First-principles data

W3VSe4Te4 [Pmm2] by rVV10 => unit cell volume 288.1 Å³, number of atoms in the cell 12
Rb2PdF3Cl [Amm2, No. 38] by PBEsol => unit cell volume 311.5 Å³, number of formula units Z 2
ScTaC2 [R-3m, No. 166] by PBEsol => cell volume (hexagonal axes, 12 atoms) 137.3 Å³
NaSb [P4/mmm, No. 123] by PBE => cell volume V (Z = 1) 52.80 Å³
Ta2MoCo [Fm-3m] by PBE => volume of the unit cell (Z = 4) 251.6 Å³
InAlP2 [P-4m2] by r2SCAN => conventional cell volume (8 atoms) 183.6 Å³
Ca2NiGa7 [P-4m2, No. 115] by r2SCAN => volume of the unit cell 186.6 Å³, number of atoms in the cell 10
Ta3Ir3Ge2C [P63/mcm, No. 193] by r2SCAN => conventional cell volume (Z = 2) 261.7 Å³
PbCu2O3 [Cmmm] by LDA => unit cell volume 156.8 Å³, number of formula units Z 2
KLiSnAs2 [I-4m2, No. 119] by HSEsol => unit cell volume (10 atoms) 248.9 Å³
Mn4H17P9O23 [P1, No. 1] by r2SCAN+U+rVV10 => unit-cell volume (53 atoms) 623.8 Å³
YWO4 [Cmmm] by PBEsol => unit cell volume (Z = 2) 154.1 Å³
Zr2Ga3Al3 [P-4m2] by PBE => unit cell volume (8 atoms) 139.0 Å³
Rh3Ga [Pmmn] by PBE => unit cell volume 113.3 Å³, number of formula units Z 2
AlC [C2/m] by r2SCAN+rVV10 => volume of the unit cell 180.5 Å³, number of atoms in the cell 16, volume per atom 11.28 Å³
LaIr2CdBi2 [P-4m2, No. 115] by PBEsol => cell volume 146.0 Å³, number of atoms in the cell 6
Ta5Ge [P2/m, No. 10] by HSE06 => cell volume V 105.0 Å³, number of formula units Z 1, volume per atom 17.50 Å³
CaMg4Y [P-6m2] by WC => cell volume (12 atoms) 314.6 Å³, volume per atom 26.22 Å³
NaAsF6 (sodium hexafluoroarsenate(V)) [R-3, No. 148] by PBEsol+D3(BJ) => unit cell volume (hexagonal axes) 316.3 Å³, number of atoms in the cell 24, volume per atom 13.18 Å³
stannite Cu2HgSiTe4 [I-42m] by r2SCAN => unit cell volume (Z = 2) 447.4 Å³, volume per atom 27.96 Å³
Zn3Hg2Se2Te3 [Imm2, No. 44] by PBEsol => cell volume V (20 atoms) 557.6 Å³
Ra3RuO6 [C2/m, No. 12] by r2SCAN => cell volume V (Z = 4) 712.8 Å³
CdHgSTe [Cm, No. 8] by optB88-vdW => cell volume 506.5 Å³, number of formula units Z 4
Co2HfSi2 [Fmmm, No. 69] by r2SCAN => unit cell volume 261.4 Å³, number of formula units Z 4
Eu2O2Se [P-3m1, No. 164] by PBEsol => volume of the conventional unit cell (5 atoms) 89.99 Å³
Mg2NiAl3 [P63/mmc, No. 194] by EAM (force field) => volume of the unit cell 209.1 Å³, number of atoms in the cell 12, volume per atom 17.43 Å³
Ga3YN4 [P3m1, No. 156] by SevenNet-0+D3(BJ) (machine-learned potential) => cell volume 104.9 Å³, number of atoms in the cell 8
Ag2HgSiTe4 [I-4, No. 82] by r2SCAN => unit cell volume 506.6 Å³, number of atoms in the cell 16, volume per atom 31.66 Å³
Zr4H5 [P-42m] by PBE => cell volume V (9 atoms) 106.2 Å³, volume per atom 11.79 Å³
Y3Ta2N5O2 [I4/mmm] by PET-OMAD-S (machine-learned potential) => unit cell volume (Z = 2) 314.3 Å³
ZnIrAs2 [R3m, No. 160] by PBEsol => volume of the unit cell (hexagonal axes, 12 atoms) 254.4 Å³
SnGe9 [Imm2] by PBE => volume of the conventional unit cell 500.6 Å³, number of formula units Z 2